{"formula": "Zr4AgZn", "sg": "P4/mmm", "xc": "DFT-r2SCAN", "Zr 4d PDOS per atom integrated over occupied states": 3.2, "occupied Zr 4d band center relative to the Fermi level [eV]": -1.58, "Ag 4d PDOS per atom integrated over occupied states": 9.7, "occupied Ag 4d band center relative to the Fermi level [eV]": -5.44, "Zn 3d PDOS per atom integrated over occupied states": 9.9, "occupied Zn 3d band center relative to the Fermi level [eV]": -7.38}
{"formula": "intermetallic CaAgAuZn2", "sg": "Imm2", "xc": "DFT-r2SCAN", "Ag 4d PDOS per atom integrated over occupied states": 9.9, "occupied Ag 4d band center relative to the Fermi level [eV]": -5.09, "Au 5d PDOS per atom integrated over occupied states": 9.8, "occupied Au 5d band center relative to the Fermi level [eV]": -4.89, "Zn 3d PDOS per atom integrated over occupied states": 10, "occupied Zn 3d band center relative to the Fermi level [eV]": -7.57}
{"formula": "iron platinum antimonide Fe3PtSb8", "sg": "P2/m", "xc": "DFT-r2SCAN", "Fe 3d PDOS per atom integrated over occupied states": 6.9, "occupied Fe 3d band center relative to the Fermi level [eV]": -2.07, "Pt 5d PDOS per atom integrated over occupied states": 9.0, "occupied Pt 5d band center relative to the Fermi level [eV]": -4.13, "Sb 5s PDOS per atom integrated over occupied states": 1.7, "occupied Sb 5s band center relative to the Fermi level [eV]": -9.45}
{"formula": "C16H18N4Na2O12V2", "sg": "P-1", "xc": "r²SCAN+rVV10", "V 3d PDOS per atom integrated over occupied states": 3.0, "centre of gravity of the occupied V 3d states with respect to the top of the valence band [eV]": -3.89, "C 2p PDOS per atom integrated over occupied states": 2.6, "centre of gravity of the occupied C 2p states with respect to the top of the valence band [eV]": -5.19, "O 2p PDOS per atom integrated over occupied states": 4.8, "centre of gravity of the occupied O 2p states with respect to the top of the valence band [eV]": -3.86}
{"formula": "intermetallic Ni2Pd3Pt", "sg": "C2/m", "xc": "DFT-r2SCAN", "Ni 3d PDOS per atom integrated over occupied states": 8.7, "occupied Ni 3d band center relative to the Fermi level [eV]": -2.19, "Pd 4d PDOS per atom integrated over occupied states": 9.3, "occupied Pd 4d band center relative to the Fermi level [eV]": -2.76, "Pt 5d PDOS per atom integrated over occupied states": 9.0, "occupied Pt 5d band center relative to the Fermi level [eV]": -3.56}
{"formula": "PbYInBr6", "sg": "P-31c", "xc": "r²SCAN+rVV10", "In 5p PDOS per atom integrated over occupied states": 0.8, "Br 4p PDOS per atom integrated over occupied states": 5.4, "centre of gravity of the occupied Br 4p states with respect to the top of the valence band [eV]": -2.41}
{"formula": "intermetallic SrPdIn", "sg": "Pbcm", "xc": "DFT-r2SCAN", "Pd 4d PDOS per atom integrated over occupied states": 9.5, "occupied Pd 4d band center relative to the Fermi level [eV]": -2.99, "In 5s PDOS per atom integrated over occupied states": 1.3, "occupied In 5s band center relative to the Fermi level [eV]": -5.63, "In 5p PDOS per atom integrated over occupied states": 2.5, "occupied In 5p band center relative to the Fermi level [eV]": -2.32}
{"formula": "Nb4Cr2Ga3C3", "sg": "C2/c", "xc": "DFT-r2SCAN", "Nb 4d PDOS per atom integrated over occupied states": 4.1, "occupied Nb 4d band center relative to the Fermi level [eV]": -3.27, "Cr 3d PDOS per atom integrated over occupied states": 5.0, "occupied Cr 3d band center relative to the Fermi level [eV]": -2.40, "Ga 4s PDOS per atom integrated over occupied states": 1.1, "occupied Ga 4s band center relative to the Fermi level [eV]": -6.59}
{"formula": "intermetallic SrAuAl2", "sg": "Cmcm", "xc": "DFT-r2SCAN", "Au 5d PDOS per atom integrated over occupied states": 9.6, "occupied Au 5d band center relative to the Fermi level [eV]": -5.82, "Al 3p PDOS per atom integrated over occupied states": 2.6, "occupied Al 3p band center relative to the Fermi level [eV]": -2.81}
{"formula": "Na3Ba2PaTe6", "sg": "C2/m", "xc": "r²SCAN+rVV10", "Ba 5p PDOS per atom integrated over occupied states": 6.0, "centre of gravity of the occupied Ba 5p states with respect to the top of the valence band [eV]": -12.64, "Pa 6d PDOS per atom integrated over occupied states": 2.8, "Pa 5f PDOS per atom integrated over occupied states": 1.7, "centre of gravity of the occupied Pa 5f states with respect to the top of the valence band [eV]": -0.72, "Te 5s PDOS per atom integrated over occupied states": 1.8}
{"formula": "scandium cobalt aluminum germanide Sc3CoAl3Ge2", "sg": "P-62m", "xc": "DFT-r2SCAN", "Sc 3d PDOS per atom integrated over occupied states": 1.9, "occupied Sc 3d band center relative to the Fermi level [eV]": -2.33, "Co 3d PDOS per atom integrated over occupied states": 8.0, "occupied Co 3d band center relative to the Fermi level [eV]": -1.91, "Al 3p PDOS per atom integrated over occupied states": 2.3, "occupied Al 3p band center relative to the Fermi level [eV]": -3.87}
{"formula": "barium plutonium molybdenum oxide Ba4Pu3MoO12", "sg": "P-1", "xc": "r²SCAN+U", "Mo 4d PDOS per atom integrated over occupied states": 3.7, "centre of gravity of the occupied Mo 4d states with respect to the top of the valence band [eV]": -3.43, "O 2p PDOS per atom integrated over occupied states": 4.9, "centre of gravity of the occupied O 2p states with respect to the top of the valence band [eV]": -3.17}
{"formula": "intermetallic CaMg2Zn", "sg": "Cmcm", "xc": "DFT-r2SCAN", "Zn 3d PDOS per atom integrated over occupied states": 10, "occupied Zn 3d band center relative to the Fermi level [eV]": -7.42}
{"formula": "intermetallic LaAg2Al2", "sg": "P4/nmm", "xc": "DFT-r2SCAN", "Al 3p PDOS per atom integrated over occupied states": 2.4, "occupied Al 3p band center relative to the Fermi level [eV]": -2.34}
{"formula": "CoNb2(P2O7)3", "sg": "P21/c", "xc": "r²SCAN+U", "Co 3d PDOS per atom integrated over occupied states": 7.1, "centre of gravity of the occupied Co 3d states with respect to the top of the valence band [eV]": -1.98, "Nb 4d PDOS per atom integrated over occupied states": 2.5, "centre of gravity of the occupied Nb 4d states with respect to the top of the valence band [eV]": -6.36, "P 3p PDOS per atom integrated over occupied states": 1.0, "centre of gravity of the occupied P 3p states with respect to the top of the valence band [eV]": -6.82}
{"formula": "calcium manganese platinum silicide Ca2MnPt4Si3", "sg": "P-4m2", "xc": "DFT-r2SCAN", "Mn 3d PDOS per atom integrated over occupied states": 5.5, "occupied Mn 3d band center relative to the Fermi level [eV]": -3.33, "Pt 5d PDOS per atom integrated over occupied states": 9.1, "occupied Pt 5d band center relative to the Fermi level [eV]": -4.26, "Si 3p PDOS per atom integrated over occupied states": 3.1, "occupied Si 3p band center relative to the Fermi level [eV]": -4.03}
{"formula": "intermetallic MnPdAuZn", "sg": "I-4m2", "xc": "DFT-r2SCAN", "Zn 3d PDOS per atom integrated over occupied states": 10, "occupied Zn 3d band center relative to the Fermi level [eV]": -7.71}
{"formula": "Tl2InP2S7", "sg": "C2/m", "xc": "r²SCAN+rVV10", "Tl 6s PDOS per atom integrated over occupied states": 1.9, "centre of gravity of the occupied Tl 6s states with respect to the top of the valence band [eV]": -3.80, "Tl 6p PDOS per atom integrated over occupied states": 0.9, "In 5s PDOS per atom integrated over occupied states": 0.9, "centre of gravity of the occupied In 5s states with respect to the top of the valence band [eV]": -6.20, "In 5p PDOS per atom integrated over occupied states": 1.6}
{"formula": "RbAcMgSe3", "sg": "P21/m", "xc": "r²SCAN+rVV10", "Rb 4p PDOS per atom integrated over occupied states": 6.0, "centre of gravity of the occupied Rb 4p states with respect to the top of the valence band [eV]": -10.03, "Ac 6d PDOS per atom integrated over occupied states": 1.8, "Ac 5f PDOS per atom integrated over occupied states": 0.5, "centre of gravity of the occupied Ac 5f states with respect to the top of the valence band [eV]": -1.81, "Se 4p PDOS per atom integrated over occupied states": 5.0}
{"formula": "barium yttrium indium oxide Ba3YIn2O6", "sg": "P-3m1", "xc": "DFT-r2SCAN", "In 5p PDOS per atom integrated over occupied states": 1.2, "occupied In 5p band center relative to the Fermi level [eV]": -2.13, "O 2p PDOS per atom integrated over occupied states": 5.1, "occupied O 2p band center relative to the Fermi level [eV]": -2.35}
{"formula": "cesium cobalt chloride CsCoCl3", "sg": "P6_3/mmc", "xc": "r²SCAN+U+rVV10", "Cs 5p PDOS per atom integrated over occupied states": 6.0, "centre of gravity of the occupied Cs 5p states with respect to the top of the valence band [eV]": -6.30, "Co 3d PDOS per atom integrated over occupied states": 7.2, "centre of gravity of the occupied Co 3d states with respect to the top of the valence band [eV]": -2.97, "Cl 3p PDOS per atom integrated over occupied states": 5.7, "centre of gravity of the occupied Cl 3p states with respect to the top of the valence band [eV]": -1.84}
{"formula": "C10H14CuN2O7S2", "sg": "P-1", "xc": "r²SCAN+rVV10", "C 2p PDOS per atom integrated over occupied states": 2.8, "centre of gravity of the occupied C 2p states with respect to the top of the valence band [eV]": -5.10, "O 2p PDOS per atom integrated over occupied states": 5.0, "centre of gravity of the occupied O 2p states with respect to the top of the valence band [eV]": -3.57, "S 3p PDOS per atom integrated over occupied states": 2.6, "centre of gravity of the occupied S 3p states with respect to the top of the valence band [eV]": -3.79}
{"formula": "magnesium ruthenium rhodium germanide MgRuRhGe", "sg": "F-43m", "xc": "DFT-r2SCAN", "Ru 4d PDOS per atom integrated over occupied states": 7.8, "occupied Ru 4d band center relative to the Fermi level [eV]": -1.98, "Rh 4d PDOS per atom integrated over occupied states": 8.6, "occupied Rh 4d band center relative to the Fermi level [eV]": -2.59, "Ge 4s PDOS per atom integrated over occupied states": 1.4, "occupied Ge 4s band center relative to the Fermi level [eV]": -9.66}
{"formula": "Ba2CrCl6", "sg": "P21/c", "xc": "r²SCAN+U+rVV10", "Ba 5p PDOS per atom integrated over occupied states": 6.0, "centre of gravity of the occupied Ba 5p states with respect to the top of the valence band [eV]": -12.69, "Cr 3d PDOS per atom integrated over occupied states": 4.6, "centre of gravity of the occupied Cr 3d states with respect to the top of the valence band [eV]": -1.99, "Cl 3p PDOS per atom integrated over occupied states": 5.7, "centre of gravity of the occupied Cl 3p states with respect to the top of the valence band [eV]": -3.57}
{"formula": "actinium aluminum silicide Ac3Al4Si6", "sg": "P-3m1", "xc": "DFT-r2SCAN", "Ac 6d PDOS per atom integrated over occupied states": 2.3, "occupied Ac 6d band center relative to the Fermi level [eV]": -3.06, "Ac 5f PDOS per atom integrated over occupied states": 0.4, "occupied Ac 5f band center relative to the Fermi level [eV]": -3.43, "Al 3p PDOS per atom integrated over occupied states": 1.9, "occupied Al 3p band center relative to the Fermi level [eV]": -4.76}
{"formula": "Nd4GeO8", "sg": "Pnma", "xc": "DFT-r2SCAN", "O 2p PDOS per atom integrated over occupied states": 4.9, "centre of gravity of the occupied O 2p states with respect to the top of the valence band [eV]": -1.83}
{"formula": "potassium gadolinium beryllium selenide KGdBeSe3", "sg": "Cmcm", "xc": "r²SCAN+rVV10", "K 3p PDOS per atom integrated over occupied states": 6.0, "centre of gravity of the occupied K 3p states with respect to the top of the valence band [eV]": -13.19, "Gd 5d PDOS per atom integrated over occupied states": 1.8, "Gd 4f PDOS per atom integrated over occupied states": 7.1, "centre of gravity of the occupied Gd 4f states with respect to the top of the valence band [eV]": -4.24, "Se 4p PDOS per atom integrated over occupied states": 4.7}
{"formula": "GeOF2", "sg": "Pnna", "xc": "r²SCAN+rVV10", "Ge 4s PDOS per atom integrated over occupied states": 0.5, "centre of gravity of the occupied Ge 4s states with respect to the top of the valence band [eV]": -6.78, "Ge 4p PDOS per atom integrated over occupied states": 0.8, "centre of gravity of the occupied Ge 4p states with respect to the top of the valence band [eV]": -3.65, "O 2p PDOS per atom integrated over occupied states": 5.0, "centre of gravity of the occupied O 2p states with respect to the top of the valence band [eV]": -1.68}
{"formula": "intermetallic Sc2TiPd9", "sg": "P4/mmm", "xc": "DFT-r2SCAN", "Sc 3d PDOS per atom integrated over occupied states": 1.7, "occupied Sc 3d band center relative to the Fermi level [eV]": -2.58, "Ti 3d PDOS per atom integrated over occupied states": 2.6, "occupied Ti 3d band center relative to the Fermi level [eV]": -2.48, "Pd 4d PDOS per atom integrated over occupied states": 9.3, "occupied Pd 4d band center relative to the Fermi level [eV]": -2.86}
{"formula": "chromium tin fluoride CrSnF4", "sg": "C2/c", "xc": "r²SCAN+U", "Cr 3d PDOS per atom integrated over occupied states": 4.3, "centre of gravity of the occupied Cr 3d states with respect to the top of the valence band [eV]": -1.48, "Sn 5s PDOS per atom integrated over occupied states": 1.7, "centre of gravity of the occupied Sn 5s states with respect to the top of the valence band [eV]": -5.53, "Sn 5p PDOS per atom integrated over occupied states": 0.9, "centre of gravity of the occupied Sn 5p states with respect to the top of the valence band [eV]": -5.65}
{"formula": "potassium chromium tin sulfide K2Cr2SnS6", "sg": "C2/m", "xc": "DFT-r2SCAN", "K 3p PDOS per atom integrated over occupied states": 6.0, "centre of gravity of the occupied K 3p states with respect to the top of the valence band [eV]": -13.46, "Cr 3d PDOS per atom integrated over occupied states": 4.6, "centre of gravity of the occupied Cr 3d states with respect to the top of the valence band [eV]": -1.57, "Sn 5s PDOS per atom integrated over occupied states": 1.2, "centre of gravity of the occupied Sn 5s states with respect to the top of the valence band [eV]": -7.58}
{"formula": "copper manganese oxide Cu2Mn3O8", "sg": "C2", "xc": "r²SCAN+U", "Cu 3d PDOS per atom integrated over occupied states": 9.2, "centre of gravity of the occupied Cu 3d states with respect to the top of the valence band [eV]": -3.23, "Mn 3d PDOS per atom integrated over occupied states": 4.8, "centre of gravity of the occupied Mn 3d states with respect to the top of the valence band [eV]": -4.00, "O 2p PDOS per atom integrated over occupied states": 5.0, "centre of gravity of the occupied O 2p states with respect to the top of the valence band [eV]": -3.12}